Calculated properties

Formula & Symmetry & Theory & Remark & Result \\
\hline
trigonal silver zinc fluoride AgZnF₆ & P3̄1c & r²SCAN & - & ω_max 586 cm⁻¹; average phonon frequency ⟨ω⟩ 261 cm⁻¹; Debye temperature from the mean phonon frequency 500 K; width of the widest forbidden frequency range between phonon bands 26 cm⁻¹; energy of zero-point lattice vibrations 48.5 meV per atom; constant-volume specific heat capacity at 298 K 0.596 J/g·K \\
Mg2CdTe3 & Cc & r2SCAN+rVV10 & - & ω_max 281 cm⁻¹; frequency of the uppermost LO branch as q → 0 281 cm⁻¹; average phonon frequency ⟨ω⟩ 141 cm⁻¹; Debye temperature from the mean phonon frequency 270 K; width of the widest forbidden frequency range between phonon bands 85 cm⁻¹; energy of zero-point lattice vibrations 26.2 meV per atom \\
AgGa3As2Se2 & P-4m2 & r²SCAN & - & ω_max 286 cm⁻¹; frequency of the uppermost LO branch as q → 0 285 cm⁻¹; average phonon frequency ⟨ω⟩ 159 cm⁻¹; Debye temperature from the mean phonon frequency 304 K; width of the widest forbidden frequency range between phonon bands 0 cm⁻¹; energy of zero-point lattice vibrations 29.5 meV per atom \\
μ-Ta₇Fe₆ & - & r²SCAN & - & ω_max 338 cm⁻¹; average phonon frequency ⟨ω⟩ 176 cm⁻¹; Debye temperature from the mean phonon frequency 338 K; width of the widest forbidden frequency range between phonon bands 0 cm⁻¹; energy of zero-point lattice vibrations 32.7 meV per atom; constant-volume specific heat capacity at 298 K 0.189 J/g·K \\
orthorhombic mercury beryllium telluride Hg₂BeTe₃ & Cmc2₁ & r2SCAN+rVV10 & - & ω_max 454 cm⁻¹; frequency of the uppermost LO branch as q → 0 450 cm⁻¹; average phonon frequency ⟨ω⟩ 146 cm⁻¹; Debye temperature from the mean phonon frequency 279 K; width of the widest forbidden frequency range between phonon bands 251 cm⁻¹; energy of zero-point lattice vibrations 27.1 meV per atom \\
monoclinic barium tin sulfide Ba₂Sn₂S₅ & C2/m & r2SCAN+rVV10 & has imaginary modes; may be too low, without LO-TO splitting & ω_max 338 cm⁻¹ \\
monoclinic lithium niobium oxide LiNb₃O₈ & C2/c & r²SCAN & - & ω_max 905 cm⁻¹; frequency of the uppermost LO branch as q → 0 897 cm⁻¹; average phonon frequency ⟨ω⟩ 376 cm⁻¹; Debye temperature from the mean phonon frequency 722 K; width of the widest forbidden frequency range between phonon bands 73 cm⁻¹; energy of zero-point lattice vibrations 70.0 meV per atom \\
4H-BaRuO₃ & - & r²SCAN & may be too low, without LO-TO splitting & ω_max 621 cm⁻¹ \\
TbRh2Ge2 & I4/mmm & r²SCAN & - & ω_max 281 cm⁻¹; average phonon frequency ⟨ω⟩ 164 cm⁻¹; Debye temperature from the mean phonon frequency 315 K; width of the widest forbidden frequency range between phonon bands 30 cm⁻¹; energy of zero-point lattice vibrations 30.5 meV per atom; constant-volume specific heat capacity at 298 K 0.230 J/g·K \\
monoclinic barium indium phosphide Ba₃In₂P₄ & C2/c & r2SCAN+rVV10 & - & ω_max 331 cm⁻¹; frequency of the uppermost LO branch as q → 0 331 cm⁻¹; average phonon frequency ⟨ω⟩ 153 cm⁻¹; Debye temperature from the mean phonon frequency 294 K; width of the widest forbidden frequency range between phonon bands 17 cm⁻¹; energy of zero-point lattice vibrations 28.5 meV per atom \\
triclinic potassium bismuth oxide K₃BiO₄ & P1̄ & r²SCAN & - & ω_max 640 cm⁻¹; frequency of the uppermost LO branch as q → 0 640 cm⁻¹; average phonon frequency ⟨ω⟩ 236 cm⁻¹; Debye temperature from the mean phonon frequency 453 K; width of the widest forbidden frequency range between phonon bands 105 cm⁻¹; energy of zero-point lattice vibrations 43.9 meV per atom \\
carlfriesite (CaTe₃O₈) & - & r²SCAN & - & ω_max 762 cm⁻¹; frequency of the uppermost LO branch as q → 0 762 cm⁻¹; average phonon frequency ⟨ω⟩ 360 cm⁻¹; Debye temperature from the mean phonon frequency 690 K; width of the widest forbidden frequency range between phonon bands 0 cm⁻¹; energy of zero-point lattice vibrations 66.9 meV per atom \\
cubic strontium manganese titanium oxide Sr₂MnTiO₆ & Fm3̄m & r2SCAN+U & - & ω_max 818 cm⁻¹; average phonon frequency ⟨ω⟩ 337 cm⁻¹; Debye temperature from the mean phonon frequency 646 K; width of the widest forbidden frequency range between phonon bands 174 cm⁻¹; energy of zero-point lattice vibrations 62.6 meV per atom; constant-volume specific heat capacity at 298 K 0.525 J/g·K \\
ZrNbO4 & P21/c & r²SCAN & has imaginary modes; may be too low, without LO-TO splitting & ω_max 718 cm⁻¹ \\
cubic hafnium antimonide HfSb & P2₁3 & r²SCAN & - & ω_max 194 cm⁻¹; average phonon frequency ⟨ω⟩ 126 cm⁻¹; Debye temperature from the mean phonon frequency 243 K; width of the widest forbidden frequency range between phonon bands 0 cm⁻¹; energy of zero-point lattice vibrations 23.5 meV per atom; constant-volume specific heat capacity at 298 K 0.161 J/g·K \\
orthorhombic Ba-Sr-Mg-Bi compound BaSrMgBi₂ & Cmc2₁ & r2SCAN+rVV10 & - & ω_max 249 cm⁻¹; frequency of the uppermost LO branch as q → 0 239 cm⁻¹; average phonon frequency ⟨ω⟩ 104 cm⁻¹; Debye temperature from the mean phonon frequency 199 K; width of the widest forbidden frequency range between phonon bands 21 cm⁻¹; energy of zero-point lattice vibrations 19.3 meV per atom \\
trigonal barium strontium arsenide BaSr₂As₂ & P3̄m1 & r2SCAN+rVV10 & - & ω_max 198 cm⁻¹; frequency of the uppermost LO branch as q → 0 198 cm⁻¹; average phonon frequency ⟨ω⟩ 107 cm⁻¹; Debye temperature from the mean phonon frequency 205 K; width of the widest forbidden frequency range between phonon bands 0 cm⁻¹; energy of zero-point lattice vibrations 19.9 meV per atom \\
rhombohedral scandium titanium nitride ScTiN₂ & R3̄m & r²SCAN & - & ω_max 638 cm⁻¹; average phonon frequency ⟨ω⟩ 395 cm⁻¹; Debye temperature from the mean phonon frequency 758 K; width of the widest forbidden frequency range between phonon bands 40 cm⁻¹; energy of zero-point lattice vibrations 73.5 meV per atom; constant-volume specific heat capacity at 298 K 0.607 J/g·K \\
monoclinic iron niobium oxide FeNbO₄ & C2/m & r2SCAN+U & - & ω_max 992 cm⁻¹; frequency of the uppermost LO branch as q → 0 985 cm⁻¹; average phonon frequency ⟨ω⟩ 373 cm⁻¹; Debye temperature from the mean phonon frequency 716 K; width of the widest forbidden frequency range between phonon bands 0 cm⁻¹; energy of zero-point lattice vibrations 69.4 meV per atom \\
MgSi2B12 & Pnma & r²SCAN & - & ω_max 1004 cm⁻¹; average phonon frequency ⟨ω⟩ 625 cm⁻¹; Debye temperature from the mean phonon frequency 1198 K; width of the widest forbidden frequency range between phonon bands 21 cm⁻¹; energy of zero-point lattice vibrations 116.2 meV per atom; constant-volume specific heat capacity at 298 K 0.907 J/g·K \\
Cu2MnGeS4 & Pmn21 & r²SCAN & - & ω_max 394 cm⁻¹; frequency of the uppermost LO branch as q → 0 391 cm⁻¹; average phonon frequency ⟨ω⟩ 209 cm⁻¹; Debye temperature from the mean phonon frequency 401 K; width of the widest forbidden frequency range between phonon bands 60 cm⁻¹; energy of zero-point lattice vibrations 38.8 meV per atom \\
orthorhombic barium terbium silver telluride BaTbAgTe₃ & Cmcm & r2SCAN+rVV10 & - & ω_max 157 cm⁻¹; frequency of the uppermost LO branch as q → 0 157 cm⁻¹; average phonon frequency ⟨ω⟩ 92 cm⁻¹; Debye temperature from the mean phonon frequency 176 K; width of the widest forbidden frequency range between phonon bands 0 cm⁻¹; energy of zero-point lattice vibrations 17.0 meV per atom \\
Mg30CdZnO32 & P4/mmm & r²SCAN & - & ω_max 713 cm⁻¹; frequency of the uppermost LO branch as q → 0 713 cm⁻¹; average phonon frequency ⟨ω⟩ 388 cm⁻¹; Debye temperature from the mean phonon frequency 745 K; width of the widest forbidden frequency range between phonon bands 7 cm⁻¹; energy of zero-point lattice vibrations 72.2 meV per atom \\
monoclinic tin tungsten oxide SnWO₄ & P2₁/c & r²SCAN & - & ω_max 895 cm⁻¹; frequency of the uppermost LO branch as q → 0 895 cm⁻¹; average phonon frequency ⟨ω⟩ 343 cm⁻¹; Debye temperature from the mean phonon frequency 658 K; width of the widest forbidden frequency range between phonon bands 57 cm⁻¹; energy of zero-point lattice vibrations 63.7 meV per atom \\